According to GFN1-xTB (tight binding), Mo2WNbSe8 [Pmm2] has a volume of the unit cell (12 atoms) of 226.8 Å³.

At the DFT-LDA level, CoMoVTi [F-43m] shows a conventional cell volume of 206.5 Å³ and a number of formula units Z of 4.

According to HSE06 hybrid DFT, Fe4As4TeSe3 [P1] has a volume of the conventional unit cell of 193.3 Å³ and a number of formula units Z of 1.

According to r2SCAN meta-GGA, SnPdRhMn [I-4m2] has a unit-cell volume (8 atoms) of 126.2 Å³.

At the PBE+D3 level, CsCl-type OsTi shows a unit-cell volume of 28.76 Å³, a number of formula units Z of 1 and a volume per atom of 14.38 Å³.

At the SevenNet-l3i5 (machine-learned potential) level, ordered SrHf0.5Zr0.5O3 [C2/m] shows a cell volume (20 atoms) of 283.0 Å³ and a volume per atom of 14.15 Å³.

According to HSE06 hybrid DFT, La2YO4Cl [P4/mmm] has a unit cell volume (8 atoms) of 147.2 Å³.

According to MACE-MPA-0 (machine-learned potential), Sc2CoNiO6 [P21/c] has a volume of the conventional unit cell (20 atoms) of 200.0 Å³.

According to WC, GaAl3S6 [R3] has a unit cell volume (hexagonal axes) of 529.7 Å³ and a number of formula units Z of 3.

At the r2SCAN+rVV10 level, AuO [I41/a] shows a volume of the unit cell of 491.8 Å³, a number of formula units Z of 16 and a volume per atom of 15.37 Å³.

At the r2SCAN meta-GGA level, Cu4Ca2SeO3 [Cm] shows a cell volume of 280.8 Å³ and a number of formula units Z of 2.

At the SCAN+rVV10 level, AuAgS [Ima2] (remark: doubtful: the cell isn't fully relaxed) shows a volume of the unit cell of 535.9 Å³ and a number of atoms in the cell of 24.

At the AM05 level, In2Zn2LaBa [P-3m1] shows a volume of the conventional unit cell (6 atoms) of 166.2 Å³ and a volume per atom of 27.71 Å³.

At the non-SCC DFTB (tight binding) level, B1 silicon carbide shows a unit-cell volume of 91.10 Å³ and a number of formula units Z of 4.

According to r2SCAN+rVV10, Be5Sb2Te4 [I-4m2] has a unit cell volume (44 atoms) of 1027 Å³.

According to r2SCAN meta-GGA, LiNaF2 [Pna21] has a volume of the unit cell of 166.7 Å³ and a number of formula units Z of 4.